{"compound": "C5H12N8O8", "space_group": "No. 82", "method": "r2SCAN+rVV10", "elastic constant (C16) [GPa]": -6.3}
{"compound": "BaCa2PbCl8", "space_group": "No. 10", "method": "r2SCAN+rVV10", "band centre from the valence band top (filled shells, Cl 3p) [eV]": -1.66}
{"compound": "K3CuMg2F9", "space_group": "C2/m", "method": "r2SCAN", "electron mass (along b) [m_e]": 16}
{"compound": "Zn2SnGeP4", "space_group": "No. 82", "method": "r2SCAN", "mean on site force constant (Zn) [N/m]": 112, "mean on site force constant (Sn) [N/m]": 198, "mean on site force constant (Ge) [N/m]": 207, "mean on site force constant (P) [N/m]": 184}
{"compound": "Ti2NbRuN4", "space_group": "No. 187", "method": "LDA", "remark": "doubtful: it includes the strain energy of another functional's geometry", "energy of formation [eV/atom]": -1.22}
{"compound": "La2CrO6", "space_group": "No. 15", "method": "r2SCAN", "vibrational free energy (50 K) [meV/atom]": 64, "vibrational free energy (100 K) [meV/atom]": 62, "vibrational free energy (200 K) [meV/atom]": 50, "vibrational free energy (298 K) [meV/atom]": 30, "vibrational free energy (600 K) [meV/atom]": -67, "vibrational free energy (1000 K) [meV/atom]": -252}
{"compound": "Ba2InO3Br", "space_group": "No. 129", "system": "mobile electrons", "method": "r2SCAN + spin-orbit coupling", "highest power factor over relaxation time (300 K) [×10¹⁰ W/(m K² s)]": 2.7, "highest power factor over relaxation time (600 K) [×10¹⁰ W/(m K² s)]": 8.1, "highest power factor over relaxation time (900 K) [×10¹⁰ W/(m K² s)]": 15}
{"compound": "C8H10N6O2", "space_group": "No. 14", "method": "r2SCAN+rVV10", "electron density of states mass [m_e]": 22, "effective density of conduction states at 300 K [per cm³]": 2.6e+21, "distance to the next conduction band [eV]": 0.00, "hole mass [m_e]": 4.6, "hole density of states mass [m_e]": 7.2, "effective density of valence states at 300 K [per cm³]": 4.8e+20}